First-principles data

Formula; Space group; System; Method; Remark; Result
Ti3Mn2Rh; P4/mmm, no. 123; -; r2SCAN; -; "field gradient Vzz (Mn) 1.72 ×10²¹ V/m²; field gradient's asymmetry (Mn) 0.00; quadrupole coupling size (Mn) 13.7 MHz; highest NQR line (Mn) 4.12 MHz; field gradient Vzz (Rh) -2.62 ×10²¹ V/m²; field gradient's asymmetry (Rh) 0.00"
Ag7Se2S2; Cm, no. 8; -; r2SCAN; -; density 6.97 g/cm³
amorphous B0.6N0.4 (density 2.316 g/cm³); -; -; r2SCAN+rVV10; a learned potential made the glass; "Young's modulus 243.619 GPa; mean coordination 3.570; mean bond length 1.566 Å; formation energy -0.659 eV/atom"
SrInRhO4; Pnma, no. 62; -; r2SCAN; -; "density 7.07 g/cm³; energy above competing phases 30 meV/atom; cohesive energy 4.89 eV/atom"
C13H13FO4; P21; -; r2SCAN+rVV10; -; formation energy -0.30 eV per atom
La5O4(TeO3)2Br3; C2/m; -; r2SCAN shifted to the HSE06 gap; -; "refractive index at long wavelengths 2.00; electronic permittivity 4.01; refractive index at 589 nm 2.05; birefringence at long wavelengths 0.081; birefringence at 589 nm 0.090; Abbe number 28"
film of tetragonal hafnium oxide (101) on HgCdO2 (100); -; -; r2SCAN+rVV10 with HSE06 band edges; -; "valence offset (film less substrate) -1.21 eV; conduction offset (film less substrate) 3.24 eV"
Pd5Ag4Zn(110); P4/mmm, no. 123; 4.0 Å thin film; r2SCAN+D3(BJ)-ATM; -; work function 4.75 eV